Computed values

Formula	Space group	Functional	Volume of the conventional unit cell [Å³]	Number of atoms in the cell	Volume per atom [Å³]
Ga2AlN3	P3m1	DFT (PBEsol)	132.8	12	11.06
Ga3AlP2Sb2	P3m1	DFT (PBEsol)	193.2	8	24.15